Calculated properties

When a Tm(Cd) center in tetragonal CdKSb [P4/nmm] (under the most favorable growth conditions for the defect) is calculated with r²SCAN+rVV10 with HSE06 band edges (remark: further charges may be stable), the formation energy with Fermi level in mid gap is 0.09 eV.

We ran r²SCAN with HSE06 band edges on a H(i) center in trigonal Mg2SeS [P3m1] (under the most favorable growth conditions for the defect) and found that its formation energy with Fermi level in mid gap is 1.71 eV.